monoclinic C<sub>4</sub>H<sub>3</sub>As<sub>3</sub> (Pc, No. 7) by r²SCAN+D4 → volume of the conventional unit cell 336.2 Å³, number of formula units Z 2